crystal & symmetry & case & method & calculated lowest direct band-gap energy E$_{dir}$ [eV] \\
\hline
rhombohedral K$_4$CdCl$_6$ (potassium hexachlorocadmate) & R$\bar{3}$c & biaxially strained by +3% in the (0001) plane & revM06 & 7.006 \\